r2SCAN predicts that tetragonal Ag2BeGeS4(103) surface (I-4) has a γ_surf of 0.55 J/m^2.

r2SCAN+rVV10 predicts that monoclinic K2Sb4S7(110) surface (C2/c) has a γ_surf of 0.31 J/m^2.

r2SCAN gives tetragonal ordered Mg0.5Zn0.5O(101) surface (I-42d) (top layer a half layer of O, then Mg, O and Zn) a γ_surf of 1.83 J/m^2.

r2SCAN+U gives the (101) surface of Cu2ZrO4 (I41/a) a γ_surf of 1.74 J/m^2.